AlB2-type ZrB2, under +6.75% shear between [11-20] and [1-100] by r²SCAN -> near-Fermi-level density of states (DOS, window half-width ≈ 0.2 eV) 0.096 states/eV per atom, E_strain 38.60 meV/atom, σ_shear 17.63 GPa
Ca2Ir4InGe3 (calcium iridium indium germanide) in P-4m2 by mBEEF -> near-Fermi-level density of states (DOS, window half-width ≈ 0.2 eV) 0.410 states/eV per atom
HfCo2P2 (hafnium cobalt phosphide) in P-3m1 by WC -> near-Fermi-level density of states (DOS, window half-width ≈ 0.2 eV) 0.794 states/eV per atom
Ni3GeTe2, free-standing 2D crystal, bilayer, 0° twist, Te atop Te by MS-B86bl -> near-Fermi-level density of states (DOS, window half-width ≈ 0.2 eV) 0.514 states/eV per atom
WMn2Ga intermetallic in Fm-3m by HSE12 -> near-Fermi-level density of states (DOS, window half-width ≈ 0.2 eV) 0.364 states/eV per atom, spin polarization ratio near the Fermi energy -41.19 %, largest local spin magnetic moment μ_spin 3.975 Bohr magnetons
Sr2ZrPt3Sb4 in P-4m2, +1.2% biaxial strain in the (001) plane by LDA+SOC -> near-Fermi-level density of states (DOS, window half-width ≈ 0.2 eV) 0.433 states/eV per atom, E_strain 1.880 meV/atom, mean in-plane normal stress in the tension-positive convention 1.145 GPa
CdZrZn2 intermetallic in P4/mmm by WC -> near-Fermi-level density of states (DOS, window half-width ≈ 0.2 eV) 0.456 states/eV per atom, avg. Fermi velocity vF 6.121 10⁵ m/s
TiVSn intermetallic in I4/mmm, (001) surface, 7.1 Å thick by HSE06 -> near-Fermi-level density of states (DOS, window half-width ≈ 0.2 eV) 0.502 states/eV per atom
Pb3HgTe4 (lead mercury telluride) in P4/mmm, P = 2 GPa by SCAN (remark: doubtful: the average over energy may be far from the value at the Fermi level itself, and can even change the other way) -> near-Fermi-level density of states (DOS, window half-width ≈ 0.2 eV) 0.349 states/eV per atom
W2AuPd3 in Pmm2 by WC -> near-Fermi-level density of states (DOS, window half-width ≈ 0.2 eV) 0.529 states/eV per atom
Cu3WAs2 (copper tungsten arsenide) in P-4m2 by MS-B86bl -> near-Fermi-level density of states (DOS, window half-width ≈ 0.2 eV) 0.295 states/eV per atom
ordered W0.5Mo0.5Pd2 in P4/mmm by PBEsol -> near-Fermi-level density of states (DOS, window half-width ≈ 0.2 eV) 0.753 states/eV per atom
HfZrTa2Si2 (hafnium zirconium tantalum silicide) in Fmm2 by HSE06 -> near-Fermi-level density of states (DOS, window half-width ≈ 0.2 eV) 0.442 states/eV per atom
La4YCu5 intermetallic in P4/mmm, (110) surface, 10.0 Å thick by HSE06 -> near-Fermi-level density of states (DOS, window half-width ≈ 0.2 eV) 0.791 states/eV per atom
BaAg2In2 in P4/nmm by HSE06 -> near-Fermi-level density of states (DOS, window half-width ≈ 0.2 eV) 0.555 states/eV per atom
TbAuCu4 intermetallic in F-43m, lattice parameters set to UAuCu4 values by r²SCAN -> near-Fermi-level density of states (DOS, window half-width ≈ 0.2 eV) 1.405 states/eV per atom, spin polarization ratio near the Fermi energy -67.67 %
PtNb2S4Se2 in C2/m, (010)-plane biaxial strain: +2.4% by HSE06+D3(BJ) -> near-Fermi-level density of states (DOS, window half-width ≈ 0.2 eV) 0.142 states/eV per atom
Hf2WNi in P4/mmm, on the lattice of Ti2WNi by r²SCAN -> near-Fermi-level density of states (DOS, window half-width ≈ 0.2 eV) 0.721 states/eV per atom, avg. Fermi velocity vF 4.300 10⁵ m/s
KAgF5 (potassium silver fluoride), (100) thin film, around 13 Å in thickness, indices relative to the ordered structure's axes by HSE06 -> near-Fermi-level density of states (DOS, window half-width ≈ 0.2 eV) 0.059 states/eV per atom
ordered Sn0.25Si0.75 in Cmcm, (001)-plane biaxial strain: -1% by LDA -> near-Fermi-level density of states (DOS, window half-width ≈ 0.2 eV) 0.103 states/eV per atom, E_strain 2.084 meV/atom, mean in-plane normal stress in the tension-positive convention -1.569 GPa
InHfTi2N4 (indium hafnium titanium nitride) in P2/m by LDA -> near-Fermi-level density of states (DOS, window half-width ≈ 0.2 eV) 0.485 states/eV per atom
ScLi2Sb in P4/mmm, on the lattice of ScAg2Sb by HSE06 -> near-Fermi-level density of states (DOS, window half-width ≈ 0.2 eV) 0.187 states/eV per atom, avg. Fermi velocity vF 4.807 10⁵ m/s
Ti2ZnAl3 intermetallic in Cmmm by vdW-DF3-opt1 -> near-Fermi-level density of states (DOS, window half-width ≈ 0.2 eV) 0.515 states/eV per atom
Ti6GaN (titanium gallium nitride) in R-3, (11-20) surface, 7.7 Å thick by PBEsol -> near-Fermi-level density of states (DOS, window half-width ≈ 0.2 eV) 1.319 states/eV per atom